Computed values

Q: What does r²SCAN with spin–orbit coupling give for electron carriers in ordered Hf0.25Ti0.75O2 [#2] (remark: The electrons are so heavy that they may hop rather than move in bands, which the calculation assumes)?
A: The thermopower at 600 K for a doping level of 1e+18 cm⁻³ is -831 μV K⁻¹, the thermopower at 600 K for a doping level of 1e+19 cm⁻³ is -633 μV K⁻¹, the thermopower at 600 K for a doping level of 1e+20 cm⁻³ is -434 μV K⁻¹ and the thermopower at 600 K for a doping level of 1e+21 cm⁻³ is -237 μV K⁻¹.